In$_{5}$LaPd in P4/mmm, No. 123 by r2SCAN meta-GGA → principal component of the electric field gradient at the lanthanum site 0.45 ×10²¹ V/m², EFG asymmetry parameter η at the La site 0.00, La NQCC (absolute value) 2.23 MHz, highest zero-field quadrupole resonance frequency of the La nuclei 0.478 MHz, principal component of the electric field gradient at the palladium site -1.27 ×10²¹ V/m², EFG asymmetry parameter η at the Pd site 0.00
Ba2ZnCd in P4/mmm by DFT (PBEsol) → min. optical phonon freq. at Γ (imag. as negative) 30.14 cm^-1, phonon-limited in-plane resistivity ρ$_{ab}$ at room temperature 25.11 micro-ohm cm, phonon-limited electrical resistivity ρ$_{c}$ at room temperature 24.22 micro-ohm cm, electron-phonon coupling constant λ 0.485, conduction-electron mean free path at room temperature 5.993 nm